{"formula": "LaSeS", "sg": "P21/c", "xc": "evGW0 from r2SCAN", "lowest direct quasiparticle bandgap at the evGW₀ level [eV]": 2.02}
{"formula": "cristobalite-type BPO₄", "xc": "evGW0 from r2SCAN", "lowest direct quasiparticle bandgap at the evGW₀ level [eV]": 12.06}